wolframite-type manganese molybdate / PBE+D3 (remark: D3 may have made this false) / spin moment at the Mn site 3.73 μ_B